Calculated properties

tetragonal Au$_2$BaO$_4$ (space group I4$_1$/a) by r²SCAN+SOC (remark: The holes are so heavy that they may hop rather than move in bands, which the calculation assumes) => a-axis Seebeck coefficient α$_a$ (undoped, T = 900 K) 176 μV/K, undoped c-axis Seebeck coefficient at 900 K 110 μV/K
V2RhPt (space group Cmmm) by r2SCAN meta-GGA => logarithmic volume derivative of the magnetic moment 7.02, inverse volume compressibility 221 GPa
rhombohedral CPbSi$_8$ (space group R3m) by r2SCAN meta-GGA => arithmetic mean of the Voigt and Reuss shear moduli 43.20 GPa, Young's modulus E in the Hill approximation 111.1 GPa, elastic stiffness coefficient c$_{11}$ 130.6 GPa, elastic stiffness coefficient c$_{12}$ 58.78 GPa, elastic stiffness coefficient c$_{13}$ 52.77 GPa, elastic stiffness coefficient c$_{33}$ 196.2 GPa
UP2O7 (space group P1) by r²SCAN+U => formation energy relative to the convex hull 12 meV/atom, density 4.09 g/cc
D019 Co$_3$Mo (space group P6$_3$/mmc) by r2SCAN meta-GGA => lightness (L*) 85, a* 0.00, CIELAB b* -2, CIELAB chroma 2
amorphous Si59Al25La16 oxynitride with 27% N by r²SCAN+rVV10 (remark: a learned potential made the glass) => mean Z*_Al 2.70 e, mean Z*_La 3.98 e, mean Z*_N -2.26 e, mean Z*_O -1.93 e, mean Z*_Si 3.20 e
orthorhombic Ba$_2$Bi$_2$Zn (space group Ibam), C-on-Bi substitution, growth conditions most conducive to defect formation by r²SCAN+rVV10 with HSE06 band edges (remark: further charges may be stable) => defect formation energy with E$_F$ halfway between the VBM and CBM 3.77 eV
trigonal AuBi$_4$CuIn$_2$ (space group P3m1), -0.5% isotropic strain within the (0001) plane by DFT-LDA => calculated bandgap 0.00 eV
cubic AuPdSn (space group F$\bar{4}$3m) by DFT-LDA => mean atomic volume 20.0 Å3/atom
a-(HfO$_2$)$_{0.788}$(Sc$_2$O$_3$)$_{0.212}$ by r²SCAN+rVV10 (remark: a learned potential made the glass) => mean Z*_Hf 4.97 e, mean Z*_O -2.49 e, mean Z*_Sc 3.77 e
SnGe3C2 (space group P3m1) by PET-MAD-S 1.6 (machine-learned potential) => min. optical phonon freq. at Γ (imag. as negative) 82.06 cm-1
monoclinic HfO$_4$Sn (space group P2/c) by r²SCAN+rVV10 => modulus of rigidity 87 GPa, modulus of elasticity in tension 228 GPa